{"formula": "La2Ag2As3", "sg": "C2/m, no. 12", "xc": "HSE06", "calculated electronic band gap [eV]": 0.36}
{"formula": "RbAg3Zn4F12", "sg": "Im-3", "xc": "HSE06", "calculated electronic band gap [eV]": 3.84}
{"formula": "MgCdS2", "sg": "P-4m2", "case": "(100) surface, 18.3 Å film", "xc": "PBEsol", "calculated electronic band gap [eV]": 2.02}
{"formula": "Ce2InBr8", "sg": "C2/m, no. 12", "xc": "r2SCAN+U", "calculated electronic band gap [eV]": 0.27}